Calculated properties

## interface between RuAl(110) and CaO(110) (rock salt structure)
r2SCAN+rVV10 results
remark: this method failed a lab check: a work of adhesion's change between two substrates
work of separation: 1.72 J/m²
effective work of adhesion min(W_sep, 2γ_metal): 1.72 J/m²
equilibrium contact angle: 111 deg

## monoclinic Sr2CaAl2P4 [#12]
r²SCAN results
average Sr Bader charge: 1.46 e
average Ca Bader charge: 1.42 e
average Al Bader charge: 2.12 e
average P Bader charge: -2.14 e